Calculated properties

NiRuZnAl [Pmmm] | r2SCAN | ΔHf: -0.45 eV atom⁻¹
PaOBrCl [R3m] | r2SCAN+rVV10 | interband contribution to ε2 at 3 eV: 0.42 | interband contribution to ε2 at 5 eV: 3.2
MnPd12Cu6 [R-3] | r2SCAN | density of states at the Fermi level: 0.82 per eV per atom
Rb2K2RhO4 [C2/m] | r2SCAN | electric field gradient Vzz at Rb: -7.92 ×10²¹ V/m² | EFG asymmetry (Rb): 0.78 | abs(CQ) for Rb: 25.6 MHz | highest-frequency Rb NQR line: 14.0 MHz | electric field gradient Vzz at K: 3.58 ×10²¹ V/m² | EFG asymmetry (K): 0.18